Calculated properties

With r²SCAN, we obtain for Zn3Pd13 (Amm2) a minimum Pd–Zn interatomic distance of 2.63 Å and a nearest-neighbour Pd–Pd distance of 2.69 Å. Calculations on AlIr2B2 (I4/mmm) with r²SCAN yield an ε″ (interband, 3 eV) of 12 and an ε″ (interband, 5 eV) of 11. Calculations on Al2PAsO8 (Cmmm) (strained +1.2% in shear between [001] and [100]) with PBEsol yield an energy relative to the unstrained structure of 0.876 meV atom⁻¹ and a τ_shear of 2.734 GPa. With r2SCAN shifted to the HSE06 gap, we obtain for Ca3AsN (Pnma) a calculated optical absorption onset relative to Eg of 0.09 eV, a direct absorption edge (α = 10 μm⁻¹) of 2.85 eV, a direct optical absorption coefficient α at λ = 589 nm of 3.0 per μm and an ideal PCE at 0.5 μm absorber thickness (direct transitions only) of 25.1 %.